DFT results

Formula & Symmetry & Method & Remark & Result \\
\hline
ScPdCuAu & P4/nmm & r2SCAN meta-GGA & - & volume of the conventional unit cell (Z = 2) 128.3 Å³ \\
MgSiSe3 & I-42d & r2SCAN+rVV10 & - & volume of the conventional unit cell 1037 Å³; number of atoms in the cell 40 \\
zinc-blende GaAs & F-43m & PBEsol+D3 & - & unit cell volume (Z = 4) 181.7 Å³; volume per atom 22.71 Å³ \\
NaFeF6 & R-3 & r2SCAN+U & - & volume of the unit cell (hexagonal axes, 24 atoms) 314.6 Å³; volume per atom 13.11 Å³ \\
Bi4Se4IBr3 & Cm & HSE06+D3(BJ) & - & unit cell volume 746.1 Å³; number of formula units Z 2 \\
Y3Sc3Ga2N8 & R3m & PET-OMat-S (machine-learned potential) & - & volume of the conventional unit cell (hexagonal axes) 588.7 Å³; number of formula units Z 3 \\
TlCu2Se2 & I4/mmm & DFT (PBEsol) & - & volume of the conventional unit cell 202.2 Å³; number of atoms in the cell 10 \\
copper aluminate spinel & - & r2SCAN meta-GGA & - & volume of the conventional unit cell 527.5 Å³; number of atoms in the cell 56 \\
RbPaN2 & R-3m & r2SCAN meta-GGA & - & unit cell volume (hexagonal axes) 227.0 Å³; number of atoms in the cell 12 \\
MoPt3 & I4/mmm & DFT-LDA & - & unit cell volume (Z = 2) 117.3 Å³; volume per atom 14.66 Å³ \\
Sc10CuAu & I4/mmm & HSE06 hybrid DFT & - & unit cell volume (24 atoms) 557.9 Å³ \\
Mn3HgS3Te & Pmm2 & DFT (PBEsol) & not the ground state & volume of the conventional unit cell 189.8 Å³; number of formula units Z 1 \\
FeRhIr2 & I-4m2 & r2SCAN meta-GGA & - & unit cell volume 109.1 Å³; number of formula units Z 2 \\
Ta2NbSi6 & C222 & DFT (PBE) & - & unit cell volume 264.9 Å³; number of formula units Z 2; volume per atom 14.72 Å³ \\
InScN2 & P3m1 & SCAN & - & unit cell volume 59.35 Å³; number of formula units Z 1 \\
MnAm2N3 & Immm & r2SCAN meta-GGA & - & cell volume V 159.8 Å³; number of formula units Z 2 \\
Heusler GdCu2In & - & LDA+U & - & conventional cell volume (Z = 4) 274.3 Å³ \\
antifluorite Li2S & Fm-3m & LDA+SOC & - & cell volume V (12 atoms) 174.7 Å³ \\
Ge3Pb3C2 & Cm & r2SCAN+SOC & - & cell volume V (16 atoms) 348.8 Å³ \\
Ir5Zn2GaAl2 & P4/mmm & DFT (PBEsol) & - & unit cell volume (10 atoms) 134.2 Å³ \\
Cu2BN & P-3m1 & r2SCAN meta-GGA & - & unit cell volume 171.4 Å³; number of atoms in the cell 16 \\
Ta2CAs & P6_3/mmc & r2SCAN meta-GGA & - & unit cell volume 226.1 Å³; number of atoms in the cell 16; volume per atom 14.13 Å³ \\
CsKZnBe2Te4 & C2/m & r2SCAN+rVV10 & - & conventional cell volume 1087 Å³; number of atoms in the cell 36; volume per atom 30.20 Å³ \\
LiTmF4 & I4_1/a & r2SCAN meta-GGA & - & cell volume V (Z = 4) 273.1 Å³ \\
Na2Mg3Te4 & Pm & r2SCAN meta-GGA & - & volume of the conventional unit cell (Z = 2) 562.7 Å³; volume per atom 31.26 Å³ \\
CaB2C2 & P4/mbm & r2SCAN meta-GGA & - & unit cell volume 106.6 Å³; number of formula units Z 2; volume per atom 10.66 Å³ \\
Ta3W5 & Im-3m & DFT-LDA & - & unit-cell volume 254.7 Å³; number of formula units Z 2 \\
TlGaO2 & Ima2 & r2SCAN meta-GGA & - & unit-cell volume 251.2 Å³; number of formula units Z 4 \\
Rb3V2F7 & I4/mmm & r2SCAN+U & - & volume of the unit cell (24 atoms) 388.3 Å³; volume per atom 16.18 Å³ \\
Mg2AlGa3O8 & R-3m & DFT-LDA & - & volume of the unit cell (hexagonal axes) 423.7 Å³; number of formula units Z 3; volume per atom 10.09 Å³ \\
calcium trisulfide & P-42_1m & r2SCAN meta-GGA & - & unit-cell volume (8 atoms) 164.3 Å³ \\
Na2BaPtH8 & P-3m1 & r2SCAN meta-GGA & - & cell volume V 157.0 Å³; number of atoms in the cell 12 \\